According to PBEsol+DMFT, NiIrSi2 (Pmc2_1, orthorhombic) has a largest lasting magnetic moment of any d shell in the paramagnetic regime of 0.024 Bohr magnetons, a maximum short-time (τ = 0) d-shell moment of 0.976 Bohr magnetons and a m*/m_band of 1.060. At the r2SCAN+rVV10 level, Ni2TaSe2 (Pnma, orthorhombic) shows a sliding barrier ΔE_slide of 1.68 meV Å⁻² and an interlayer sliding barrier (at the harder gap if there are two) of 1.68 meV Å⁻². According to r2SCAN meta-GGA, BiB2O4F (P32) has an elastic stiffness C11 of 170 GPa, an elastic stiffness C12 of 33.3 GPa, an elastic stiffness C13 of 65.8 GPa, an elastic stiffness C33 of 218 GPa, an elastic stiffness C44 of 56.3 GPa and an elastic stiffness C14 of -4.5 GPa. According to r2SCAN+rVV10+SOC, Pb4SrBaTe6 (C2/m, monoclinic) has a mh* (harmonic average over directions) of 0.162 m0. According to HSE06 + spin-orbit coupling, the interface of In0.5625Ga0.4375As with InP (substrate: InP(001)) has a ΔEc (InP relative to In0.5625Ga0.4375As) of 0.330 eV, a ΔEv (In0.5625Ga0.4375As relative to InP) of 0.453 eV, a calculated band gap Eg of In0.5625Ga0.4375As of 0.601 eV and a calculated band gap Eg of InP of 1.384 eV. According to r2SCAN+rVV10 shifted to the HSE06 gap, TiTl2I4Br2 (C2/m, monoclinic) has a real part of the refractive index at 589 nm with the electric field 9° off the a axis of 3.09, a n(589 nm) nearly ⊥ ab of 3.40 and a refractive index for 589 nm light polarised parallel to the b-axis of 3.42. According to r2SCAN meta-GGA, AlZnF5 (Immm, orthorhombic) has a first-neighbor distance r(Al–F) of 1.77 Å and a first-neighbor distance r(Zn–F) of 1.90 Å. According to r2SCAN+U, SnIn2MnO6 (R3, rhombohedral) (calculated at 300 K) has a Λ_median of heat-carrying phonons of 88 nm, a median group velocity vg of the heat carriers of 3.0 km s⁻¹ and a κ-weighted median phonon relaxation time of 22 ps. At the r2SCAN meta-GGA level, Ca4Ir4Ru3Au (P2/m) shows a cell volume per atom of 18.0 A^3/atom. According to r2SCAN+U, Sr2CoReO6 (P21/c) has a logarithmic volume derivative of the magnetic moment of 0.27 and an incompressibility K of 148 GPa. At the r2SCAN+rVV10 level, CdRbCsBr4 (P2_1/m, monoclinic) shows an electric field gradient Vzz at Cs of -2.85 ×10²¹ V/m², an EFG asymmetry parameter η at the Cs site of 0.81, a magnitude of the Cs quadrupole coupling constant of 0.236 MHz, a highest pure quadrupole resonance frequency of cesium of 0.047 MHz, an electric field gradient Vzz at Rb of -3.15 ×10²¹ V/m² and an EFG asymmetry parameter η at the Rb site of 0.34. According to LDA (VWN), Sc4Pd5In (P4/mmm) has a D(E) averaged from about 0.2 eV below to about 0.2 eV above EF of 0.647 states/eV per atom.